First-principles data

- KGaP4O12 in C2/m, No. 12: r2SCAN volume of the unit cell (Z = 4) 1042 Å³
- CsZnBiBr6 in P312, No. 149: r2SCAN volume of the unit cell (Z = 1) 360.2 Å³